* disodium disilicate (Na<sub>2</sub>Si<sub>2</sub>O<sub>5</sub>) [P2<sub>1</sub>/c], electron transport: r2SCAN with spin–orbit coupling maximum PF/τ at 300 K 2.9 ×10¹⁰ W/(m K² s), maximum PF/τ at 600 K 8.6 ×10¹⁰ W/(m K² s), maximum PF/τ at 900 K 15 ×10¹⁰ W/(m K² s)
* CuGa2AsTe2 [I-4m2], holes: HSE06 with spin–orbit coupling highest power factor normalised by the relaxation time at 300 K with a Seebeck coefficient of magnitude no less than 100 microvolts per K 5.0 ×10¹⁰ W/(m K² s), highest power factor normalised by the relaxation time at 600 K with a Seebeck coefficient of magnitude no less than 100 microvolts per K 18 ×10¹⁰ W/(m K² s), highest power factor normalised by the relaxation time at 900 K with a Seebeck coefficient of magnitude no less than 100 microvolts per K 40 ×10¹⁰ W/(m K² s)
* half-Heusler NiTbSb, electron transport: hybrid DFT (HSE06) maximum PF/τ at 300 K 22 ×10¹⁰ W/(m K² s), maximum PF/τ at 600 K 53 ×10¹⁰ W/(m K² s), maximum PF/τ at 900 K 89 ×10¹⁰ W/(m K² s)
* NbCu<sub>3</sub>Se<sub>3</sub>S [R3m], electron transport: HSE06 with spin–orbit coupling maximum PF/τ at 300 K 14 ×10¹⁰ W/(m K² s), maximum PF/τ at 600 K 33 ×10¹⁰ W/(m K² s), maximum PF/τ at 900 K 44 ×10¹⁰ W/(m K² s)
* ordered CuIn<sub>0.5</sub>Ga<sub>0.5</sub>TeSe [C2], electron transport: r2SCAN with spin–orbit coupling (remark: The undoped crystal's own electrons and holes change the coefficient by 10 μV/K or more up to 10¹⁸ per cm³ at 600 K and up to 10¹⁹ at 900 K, and the second set's often at heavier doping and lower temperature too. Those values hang on the gap, and on giving electrons and holes the same relaxation time. r2SCAN usually makes a gap too narrow. HSE06 gives these bands a gap of 0.84 eV) maximum PF/τ at 300 K 2.6 ×10¹⁰ W/(m K² s), maximum PF/τ at 600 K 9.1 ×10¹⁰ W/(m K² s), maximum PF/τ at 900 K 19 ×10¹⁰ W/(m K² s)
* MgCaTe<sub>2</sub> [R-3m], electron transport: r2SCAN with spin–orbit coupling maximum PF/τ at 300 K 16 ×10¹⁰ W/(m K² s), maximum PF/τ at 600 K 54 ×10¹⁰ W/(m K² s), maximum PF/τ at 900 K 96 ×10¹⁰ W/(m K² s)
* Sn<sub>2</sub>Hg<sub>3</sub>Cs<sub>2</sub>S<sub>8</sub> [P-1], holes: HSE06 with spin–orbit coupling maximum PF/τ at 300 K 7.6 ×10¹⁰ W/(m K² s), maximum PF/τ at 900 K 21 ×10¹⁰ W/(m K² s)
* caesium tetrachloroaurate (CsAuCl<sub>4</sub>) [C2/c], electron transport: HSE06 with spin–orbit coupling maximum PF/τ at 300 K 14 ×10¹⁰ W/(m K² s)
* SnIn<sub>2</sub>ZnAs<sub>4</sub> [I-42m], electron transport: r2SCAN with spin–orbit coupling (remark: The undoped crystal's own electrons and holes change the coefficient by 10 μV/K or more up to 10¹⁸ per cm³ at 600 K and up to 10¹⁸ at 900 K, and the second set's often at heavier doping and lower temperature too. Those values hang on the gap, and on giving electrons and holes the same relaxation time. r2SCAN usually makes a gap too narrow. HSE06 gives these bands a gap of 0.49 eV) maximum PF/τ at 300 K 0.45 ×10¹⁰ W/(m K² s), maximum PF/τ at 600 K 1.7 ×10¹⁰ W/(m K² s), maximum PF/τ at 900 K 4.9 ×10¹⁰ W/(m K² s)
* C<sub>4</sub>H<sub>6</sub>ClCuN<sub>10</sub> [P2/c], electron transport: r2SCAN with spin–orbit coupling (remark: The undoped crystal's own electrons and holes change the coefficient by 10 μV/K or more up to 10¹⁸ per cm³ at 300 K, up to 10²⁰ at 600 K and up to 10²¹ at 900 K, and the second set's often at heavier doping and lower temperature too. Those values, of which some even have their sign reversed, hang on the gap, and on giving electrons and holes the same relaxation time. r2SCAN usually makes a gap too narrow. HSE06 gives these bands a gap of 1.34 eV; The electrons are so heavy that they may hop rather than move in bands, which the calculation assumes) maximum PF/τ at 300 K 3.4 ×10¹⁰ W/(m K² s), maximum PF/τ at 600 K 3.0 ×10¹⁰ W/(m K² s), maximum PF/τ at 900 K 1.4 ×10¹⁰ W/(m K² s)
* Li<sub>2</sub>B<sub>6</sub>O<sub>9</sub>F<sub>2</sub> [Cc], electron transport: r2SCAN with spin–orbit coupling maximum PF/τ at 300 K 3.4 ×10¹⁰ W/(m K² s), maximum PF/τ at 600 K 9.7 ×10¹⁰ W/(m K² s), maximum PF/τ at 900 K 16 ×10¹⁰ W/(m K² s)
* strontium monoxide (SrO) [Pm-3m], electron transport: HSE06 with spin–orbit coupling maximum PF/τ at 300 K 8.3 ×10¹⁰ W/(m K² s), maximum PF/τ at 600 K 23 ×10¹⁰ W/(m K² s), maximum PF/τ at 900 K 42 ×10¹⁰ W/(m K² s)
* Sn<sub>3</sub>As<sub>4</sub> [P-43m], holes: HSE06 with spin–orbit coupling maximum PF/τ at 300 K 29 ×10¹⁰ W/(m K² s), maximum PF/τ at 600 K 64 ×10¹⁰ W/(m K² s), maximum PF/τ at 900 K 100 ×10¹⁰ W/(m K² s)
* RbPrS2 [R-3m], holes: hybrid DFT (HSE06) maximum PF/τ at 300 K 10 ×10¹⁰ W/(m K² s), maximum PF/τ at 600 K 32 ×10¹⁰ W/(m K² s), maximum PF/τ at 900 K 55 ×10¹⁰ W/(m K² s)
* CuBaSi<sub>2</sub>P<sub>3</sub> [P2<sub>1</sub>/m], electron transport: r2SCAN with spin–orbit coupling (remark: The undoped crystal's own electrons and holes change the coefficient by 10 μV/K or more up to 10¹⁸ per cm³ at 900 K, and the second set's often at heavier doping and lower temperature too. Those values hang on the gap, and on giving electrons and holes the same relaxation time. r2SCAN usually makes a gap too narrow. HSE06 gives these bands a gap of 1.13 eV) maximum PF/τ at 300 K 3.8 ×10¹⁰ W/(m K² s), maximum PF/τ at 600 K 9.4 ×10¹⁰ W/(m K² s), maximum PF/τ at 900 K 16 ×10¹⁰ W/(m K² s)
* cubic titanium disulphide, holes: r2SCAN with spin–orbit coupling (remark: The undoped crystal's own electrons and holes change the coefficient by 10 μV/K or more up to 10¹⁹ per cm³ at 300 K, up to 10²⁰ at 600 K and up to 10²⁰ at 900 K, and the second set's often at heavier doping and lower temperature too. Those values, of which some even have their sign reversed, hang on the gap, and on giving electrons and holes the same relaxation time. r2SCAN usually makes a gap too narrow. HSE06 gives these bands a gap of 0.23 eV) maximum PF/τ at 300 K 11 ×10¹⁰ W/(m K² s), maximum PF/τ at 600 K 34 ×10¹⁰ W/(m K² s), maximum PF/τ at 900 K 57 ×10¹⁰ W/(m K² s)
* Sr<sub>2</sub>OI<sub>2</sub> [Ibam], holes: r2SCAN with spin–orbit coupling maximum PF/τ at 300 K 9.0 ×10¹⁰ W/(m K² s), maximum PF/τ at 600 K 14 ×10¹⁰ W/(m K² s), maximum PF/τ at 900 K 17 ×10¹⁰ W/(m K² s)
* trigonal terbium(III) hydride, electron transport: hybrid DFT (HSE06) maximum PF/τ at 300 K 2.7 ×10¹⁰ W/(m K² s), maximum PF/τ at 600 K 7.5 ×10¹⁰ W/(m K² s), maximum PF/τ at 900 K 14 ×10¹⁰ W/(m K² s)
* YScO3 [R-3], holes: r2SCAN with spin–orbit coupling maximum PF/τ at 300 K 41 ×10¹⁰ W/(m K² s), maximum PF/τ at 600 K 44 ×10¹⁰ W/(m K² s), maximum PF/τ at 900 K 43 ×10¹⁰ W/(m K² s)
* BaNa<sub>2</sub>Si<sub>2</sub>O<sub>6</sub> [P2<sub>1</sub>], holes: HSE06 with spin–orbit coupling maximum PF/τ at 300 K 8.2 ×10¹⁰ W/(m K² s), maximum PF/τ at 600 K 10 ×10¹⁰ W/(m K² s), maximum PF/τ at 900 K 12 ×10¹⁰ W/(m K² s)
* 4H-carborundum [P6<sub>3</sub>mc], holes: HSE06 with spin–orbit coupling maximum PF/τ at 300 K 14 ×10¹⁰ W/(m K² s), maximum PF/τ at 600 K 38 ×10¹⁰ W/(m K² s), maximum PF/τ at 900 K 64 ×10¹⁰ W/(m K² s)
* MgSrBaP<sub>2</sub> [Cmc2<sub>1</sub>], electron transport: r2SCAN with spin–orbit coupling highest power factor normalised by the relaxation time at 300 K with a Seebeck coefficient of magnitude no less than 100 microvolts per K 3.6 ×10¹⁰ W/(m K² s), highest power factor normalised by the relaxation time at 600 K with a Seebeck coefficient of magnitude no less than 100 microvolts per K 10 ×10¹⁰ W/(m K² s), highest power factor normalised by the relaxation time at 900 K with a Seebeck coefficient of magnitude no less than 100 microvolts per K 25 ×10¹⁰ W/(m K² s)
* 1T-zirconium disulphide, electron transport: HSE06 with spin–orbit coupling highest power factor normalised by the relaxation time at 300 K with a Seebeck coefficient of magnitude no less than 100 microvolts per K 24 ×10¹⁰ W/(m K² s)
* LiGaMo2O8 [P-1], holes: HSE06 with spin–orbit coupling (remark: The holes are so heavy that they may hop rather than move in bands, which the calculation assumes) maximum PF/τ at 300 K 3.6 ×10¹⁰ W/(m K² s), maximum PF/τ at 600 K 5.3 ×10¹⁰ W/(m K² s), maximum PF/τ at 900 K 6.4 ×10¹⁰ W/(m K² s)